Sr2PbZrO6 (space group Fm-3m) by SevenNet-0+D3(BJ) (machine-learned potential) => unit cell volume (Z = 4) 598.9 Å³
luzonite-type InGa3P4 by GFN1-xTB (tight binding) => unit cell volume 185.0 Å³, number of formula units Z 1
Na3Mg2PBr4 (space group R-3m) by r2SCAN+rVV10 => unit cell volume (hexagonal axes, 30 atoms) 758.4 Å³
HfV2C2 (space group Immm) by PBEsol => unit cell volume (10 atoms) 118.1 Å³
Nb2S5 (space group Pmm2) by MACE-MPA-0 (machine-learned potential) => unit cell volume 321.2 Å³, number of formula units Z 2
HfPb (space group Fm-3m) by r2SCAN+rVV10 => unit cell volume (8 atoms) 201.4 Å³
AlBN2 (space group P-6m2) by vdW-DF-C09 (remark: doubtful: it relaxed to a cell whose proportions differ from the given one's by over 8%) => unit cell volume 42.82 Å³, number of formula units Z 1
Au4Ag3 (space group I4/mmm) by SevenNet-l3i5 (machine-learned potential) => unit cell volume 253.6 Å³, number of formula units Z 2
WMoSi4 (space group P4/mmm) by rMS-RPBEl => unit cell volume 80.73 Å³, number of formula units Z 1, volume per atom 13.46 Å³
C5H3ClN2O2 (space group P1) by HSE06+D3(BJ) => unit cell volume (Z = 1) 152.4 Å³
NiTeSe (space group Pnma) by PBEsol => unit cell volume (Z = 4) 231.5 Å³
Ba2ZrTiO6 (space group P4mm) by rigid-ion Morse (force field) => unit cell volume 138.5 Å³, number of formula units Z 1
gallium monochloride (space group C2/m) by HSE06+D3 => unit cell volume (Z = 4) 229.6 Å³
KCeAgS3 (space group Cmcm) by r2SCAN+rVV10 => unit cell volume (Z = 4) 593.3 Å³, volume per atom 24.72 Å³
Ga2NAs (space group P-4m2) by PET-OMat-S (machine-learned potential) => unit cell volume 68.50 Å³, number of formula units Z 1, volume per atom 17.13 Å³
Al3PAs2 (space group I-4m2) by PBEsol => unit cell volume (Z = 2) 265.4 Å³
rock-salt InN (space group Fm-3m) by PBE => unit cell volume (Z = 4) 106.0 Å³, volume per atom 13.25 Å³
ZrNbO4 (space group Pmmm) by PBEsol => unit cell volume 146.9 Å³, number of atoms in the cell 12, volume per atom 12.24 Å³
Zr6ON (space group R32) by r²SCAN => unit cell volume (hexagonal axes, Z = 6) 870.2 Å³, volume per atom 18.13 Å³
SnSi5Ge6 (space group C2) by PBEsol => unit cell volume 535.0 Å³, number of formula units Z 2
Mg2CdNi3Zn2 (space group Immm) by r²SCAN => unit cell volume (Z = 2) 222.3 Å³
Li13Ti15C135 (space group Cmmm) by r²SCAN => unit cell volume 3025 Å³, number of atoms in the cell 326
CsRbLa2O4 (space group P-6m2) by r2SCAN+D4 => unit cell volume 162.4 Å³, number of formula units Z 1, volume per atom 20.30 Å³
LiMnVI6 (space group P312) by r2SCAN+U+rVV10 => unit cell volume 297.2 Å³, number of atoms in the cell 9
SrAgSeF (space group P4/nmm) by PBE => unit cell volume (Z = 2) 165.7 Å³
SnBi2Se4 (space group I-4m2) by PBE => unit cell volume (14 atoms) 426.8 Å³
Ca2LaSc (space group P4mm) by HSE06 => unit cell volume 149.9 Å³, number of formula units Z 1
Li2MgZnN2 (space group R3m) by r²SCAN => unit cell volume (hexagonal axes) 177.7 Å³, number of atoms in the cell 18
Y2PtO5 (space group Pbcn) by r²SCAN => unit cell volume (32 atoms) 407.7 Å³
CaCu6Al5 (space group Fddd) by r²SCAN => unit cell volume 1384 Å³, number of atoms in the cell 96
Mn3Sc2Te3O18 (space group R32) by r2SCAN+rVV10 => unit cell volume (hexagonal axes) 885.3 Å³, number of formula units Z 3, volume per atom 11.35 Å³
Sn7Si2C (space group R3m) by SOGGA => unit cell volume (hexagonal axes) 829.0 Å³, number of atoms in the cell 30